First-principles data

crystal  symmetry  case  functional  remark  result
Al5P3Se3  Pmm2  electrons  HSE06 with spin–orbit coupling  -  highest power factor over relaxation time (300 K) 5.7 ×10¹⁰ W/(m K² s); highest power factor over relaxation time (600 K) 19 ×10¹⁰ W/(m K² s); highest power factor over relaxation time (900 K) 35 ×10¹⁰ W/(m K² s)
BiAlTeO6  P-31c  free carriers (electrons)  r²SCAN with spin–orbit coupling  -  highest power factor over relaxation time (300 K) 6.4 ×10¹⁰ W/(m K² s); highest power factor over relaxation time (600 K) 17 ×10¹⁰ W/(m K² s); highest power factor over relaxation time (900 K) 24 ×10¹⁰ W/(m K² s)
Mg2CdO3  Cc  free carriers (electrons)  HSE06 with spin–orbit coupling  -  highest power factor over relaxation time (300 K) 2.4 ×10¹⁰ W/(m K² s); highest power factor over relaxation time (600 K) 6.6 ×10¹⁰ W/(m K² s); highest power factor over relaxation time (900 K) 12 ×10¹⁰ W/(m K² s)
tungsten diselenide  P-6m2  free carriers (electrons)  r²SCAN with spin–orbit coupling  The undoped crystal's own electrons and holes change the coefficient by 10 μV/K or more up to 10¹⁸ per cm³ at 900 K, and the second set's often at heavier doping and lower temperature too. Those values hang on the gap, and on giving electrons and holes the same relaxation time. r2SCAN usually makes a gap too narrow. HSE06 gives these bands a gap of 1.42 eV  highest power factor over relaxation time (300 K) 18 ×10¹⁰ W/(m K² s); highest power factor over relaxation time (600 K) 53 ×10¹⁰ W/(m K² s); highest power factor over relaxation time (900 K) 83 ×10¹⁰ W/(m K² s)
YBi2O4F  P4/mmm  hole transport  r²SCAN with spin–orbit coupling  -  highest power factor over relaxation time (300 K) 28 ×10¹⁰ W/(m K² s); highest power factor over relaxation time (600 K) 58 ×10¹⁰ W/(m K² s); highest power factor over relaxation time (900 K) 79 ×10¹⁰ W/(m K² s)
hexalithium uranate  R-3m  free carriers (electrons)  HSE06 with spin–orbit coupling  The electrons are so heavy that they may hop rather than move in bands, which the calculation assumes  highest power factor over relaxation time (300 K) 0.43 ×10¹⁰ W/(m K² s); highest power factor over relaxation time (600 K) 0.22 ×10¹⁰ W/(m K² s); highest power factor over relaxation time (900 K) 0.15 ×10¹⁰ W/(m K² s)
hexacelsian (barium aluminosilicate)  P-3  free carriers (electrons)  r²SCAN with spin–orbit coupling  -  highest power factor over relaxation time (300 K) 2.9 ×10¹⁰ W/(m K² s); highest power factor over relaxation time (600 K) 8.1 ×10¹⁰ W/(m K² s); highest power factor over relaxation time (900 K) 14 ×10¹⁰ W/(m K² s)
ferruccite (sodium tetrafluoroborate)  -  hole transport  r²SCAN with spin–orbit coupling  The holes are so heavy that they may hop rather than move in bands, which the calculation assumes  highest power factor over relaxation time (300 K) 19 ×10¹⁰ W/(m K² s); highest power factor over relaxation time (600 K) 24 ×10¹⁰ W/(m K² s); highest power factor over relaxation time (900 K) 23 ×10¹⁰ W/(m K² s)
AgAsS  Pnma  free carriers (electrons)  HSE06 with spin–orbit coupling  -  highest power factor over relaxation time (with a coefficient of at least 100 microvolt per K, 300 K) 14 ×10¹⁰ W/(m K² s)
BaAu2SnS4  I222  free carriers (electrons)  HSE06 with spin–orbit coupling  -  highest power factor over relaxation time (300 K) 3.8 ×10¹⁰ W/(m K² s); highest power factor over relaxation time (600 K) 7.7 ×10¹⁰ W/(m K² s); highest power factor over relaxation time (900 K) 12 ×10¹⁰ W/(m K² s)
LiDyS2  R-3m  holes  r²SCAN with spin–orbit coupling  -  highest power factor over relaxation time (300 K) 9.1 ×10¹⁰ W/(m K² s); highest power factor over relaxation time (600 K) 26 ×10¹⁰ W/(m K² s); highest power factor over relaxation time (900 K) 52 ×10¹⁰ W/(m K² s)
In2Te2S  Imm2  holes  r²SCAN with spin–orbit coupling  -  highest power factor over relaxation time (with a coefficient of at least 100 microvolt per K, 300 K) 6.6 ×10¹⁰ W/(m K² s)
chalcopyrite-type zinc germanium phosphide  -  free carriers (electrons)  HSE06 with spin–orbit coupling  -  highest power factor over relaxation time (300 K) 20 ×10¹⁰ W/(m K² s); highest power factor over relaxation time (600 K) 65 ×10¹⁰ W/(m K² s); highest power factor over relaxation time (900 K) 120 ×10¹⁰ W/(m K² s)
Cu2MgSiSe2S2  C2  free carriers (electrons)  r²SCAN with spin–orbit coupling  -  highest power factor over relaxation time (300 K) 5.5 ×10¹⁰ W/(m K² s); highest power factor over relaxation time (600 K) 25 ×10¹⁰ W/(m K² s); highest power factor over relaxation time (900 K) 51 ×10¹⁰ W/(m K² s)
ordered ZnTe0.5S0.5  Cm  hole transport  r²SCAN with spin–orbit coupling  -  highest power factor over relaxation time (300 K) 11 ×10¹⁰ W/(m K² s); highest power factor over relaxation time (600 K) 26 ×10¹⁰ W/(m K² s); highest power factor over relaxation time (900 K) 36 ×10¹⁰ W/(m K² s)
stannite copper zinc silicon selenide  -  hole transport  r²SCAN with spin–orbit coupling  The undoped crystal's own electrons and holes change the coefficient by 10 μV/K or more up to 10¹⁸ per cm³ at 900 K, and the second set's often at heavier doping and lower temperature too. Those values hang on the gap, and on giving electrons and holes the same relaxation time. r2SCAN usually makes a gap too narrow. HSE06 gives these bands a gap of 1.50 eV  highest power factor over relaxation time (with a coefficient of at least 100 microvolt per K, 300 K) 10 ×10¹⁰ W/(m K² s)
CaHf(PO4)2  C2/m  hole transport  r²SCAN with spin–orbit coupling  -  highest power factor over relaxation time (300 K) 16 ×10¹⁰ W/(m K² s); highest power factor over relaxation time (600 K) 23 ×10¹⁰ W/(m K² s); highest power factor over relaxation time (900 K) 26 ×10¹⁰ W/(m K² s)
Ge2As2Te5  P-3m1  free carriers (electrons)  r²SCAN with spin–orbit coupling  The undoped crystal's own electrons and holes change the coefficient by 10 μV/K or more up to 10¹⁸ per cm³ at 300 K, up to 10¹⁹ at 600 K and up to 10²⁰ at 900 K, and the second set's often at heavier doping and lower temperature too. Those values, of which some even have their sign reversed, hang on the gap, and on giving electrons and holes the same relaxation time. r2SCAN usually makes a gap too narrow. HSE06 gives these bands a gap of 0.37 eV  highest power factor over relaxation time (with a coefficient of at least 100 microvolt per K, 300 K) 13 ×10¹⁰ W/(m K² s)
V2MoO8  Cmm2  holes  r²SCAN with spin–orbit coupling  The undoped crystal's own electrons and holes change the coefficient by 10 μV/K or more up to 10¹⁸ per cm³ at 900 K, and the second set's often at heavier doping and lower temperature too. Those values hang on the gap, and on giving electrons and holes the same relaxation time. r2SCAN usually makes a gap too narrow. HSE06 gives these bands a gap of 2.12 eV  highest power factor over relaxation time (300 K) 13 ×10¹⁰ W/(m K² s); highest power factor over relaxation time (600 K) 26 ×10¹⁰ W/(m K² s); highest power factor over relaxation time (900 K) 38 ×10¹⁰ W/(m K² s)
ordered GeTe0.5Se0.5  Pm  free carriers (electrons)  HSE06 with spin–orbit coupling  -  highest power factor over relaxation time (with a coefficient of at least 100 microvolt per K, 600 K) 16 ×10¹⁰ W/(m K² s); highest power factor over relaxation time (with a coefficient of at least 100 microvolt per K, 900 K) 55 ×10¹⁰ W/(m K² s)
Sr5Sn2P6  Pbam  free carriers (electrons)  HSE06 with spin–orbit coupling  -  highest power factor over relaxation time (300 K) 4.1 ×10¹⁰ W/(m K² s); highest power factor over relaxation time (600 K) 13 ×10¹⁰ W/(m K² s); highest power factor over relaxation time (900 K) 24 ×10¹⁰ W/(m K² s)
TlBS2  R-3m  free carriers (electrons)  HSE06 with spin–orbit coupling  -  highest power factor over relaxation time (300 K) 8.8 ×10¹⁰ W/(m K² s); highest power factor over relaxation time (600 K) 14 ×10¹⁰ W/(m K² s); highest power factor over relaxation time (900 K) 14 ×10¹⁰ W/(m K² s)
half-Heusler TiPtSn  F-43m  hole transport  r²SCAN with spin–orbit coupling  The undoped crystal's own electrons and holes change the coefficient by 10 μV/K or more up to 10¹⁸ per cm³ at 600 K and up to 10¹⁹ at 900 K, and the second set's often at heavier doping and lower temperature too. Those values hang on the gap, and on giving electrons and holes the same relaxation time  highest power factor over relaxation time (300 K) 11 ×10¹⁰ W/(m K² s); highest power factor over relaxation time (600 K) 31 ×10¹⁰ W/(m K² s); highest power factor over relaxation time (900 K) 55 ×10¹⁰ W/(m K² s)
potassium zinc phosphate  Pna2_1  free carriers (electrons)  HSE06 with spin–orbit coupling  -  highest power factor over relaxation time (300 K) 2.9 ×10¹⁰ W/(m K² s); highest power factor over relaxation time (600 K) 8.1 ×10¹⁰ W/(m K² s); highest power factor over relaxation time (900 K) 15 ×10¹⁰ W/(m K² s)